Simulation summary

formula & symmetry & method & result \\
\hline
tetragonal Ag$_2$HgGeTe$_4$ & I-42m, #121 & r2SCAN+rVV10 & bulk modulus K 46 GPa \\
AcAg2BSe4 & I222 & r2SCAN shifted to the HSE06 gap & index of refraction along a at a wavelength of 589 nm 3.11; refractive index n$_b$ at 589 nm 3.20; index of refraction along c at a wavelength of 589 nm 2.99 \\